| compound | symmetry | method | shear modulus [GPa] | Young's modulus [GPa] | Poisson ratio | density [g/cm³] | hydrostatic bulk modulus [GPa] | universal anisotropy index |
|---|---|---|---|---|---|---|---|---|
| YTiNbO6 | P21/c | r²SCAN | 79.2 | 205 | 0.29 | 5.12 | 160 | 0.23 |
| orthorhombic ordered Ba0.5Ca0.5PtGa2 | Amm2 | r²SCAN | 25.8 | 68.0 | 0.32 | 8.02 | 58.7 | 1.2 |